| formula | space group | functional | result |
|---|---|---|---|
| FeO3Sr | C2221 | r2SCAN+U | electron effective mass along b 0.34 m_e; electron effective mass along a 1.7 m_e; c-axis electron effective mass 21 m_e |
| FeH6Pa | R-3m | DFT (r2SCAN) | me* in the ab plane 6.2 m_e; c-axis electron effective mass 5.4 m_e |
| C9H12O4 | P1 | r2SCAN+rVV10 | electron effective mass along an axis tilted 3 degrees from [110] 1.7 m_e |
| BiO4Sc | Cmmm | DFT (r2SCAN) | electron effective mass along a 0.22 m_e; c-axis electron effective mass 0.31 m_e; electron effective mass along b 0.32 m_e |